{"formula": "cubic Rh3PtH", "sg": "Pm-3m", "xc": "r2SCAN", "remark": "the magnetic order is undecided", "magnetic moment per formula unit [μB]": 2.13}
{"formula": "monoclinic SbBO3", "sg": "Pc", "xc": "HSE06", "magnetic moment [μB per formula unit]": 0.00}
{"formula": "BaPdC2", "sg": "P4/nmm", "xc": "r2SCAN", "net moment [μB/formula unit]": 0.00}
{"formula": "CoNiPtSi6", "sg": "Imm2", "xc": "r2SCAN", "net moment per formula unit [μB]": 0.00}
{"formula": "YSi2", "sg": "P6/mmm", "xc": "r2SCAN", "total spin moment [μB per formula unit]": 0.00}
{"formula": "RbNaZrF6", "sg": "Immm", "xc": "r2SCAN", "magnetic moment per formula unit [μB]": 0.00}
{"formula": "NaMnSbO3", "sg": "P-1", "xc": "r2SCAN+U", "net moment per formula unit [μB]": 0.00}
{"formula": "LiNbO3-type MnSnO3", "xc": "LDA+U", "remark": "not the ground state", "magnetic moment per formula unit [μB]": 5.00}